DFT results

Compound  Symmetry  Theory  Result
Ag₂BLaS₄  I4̄2m  r²SCAN  cell volume (Z = 2) 311.2 Å³; volume per atom 19.45 Å³
AgCdGaTe3  Cm  HSE06  cell volume 389.3 Å³; number of formula units Z 2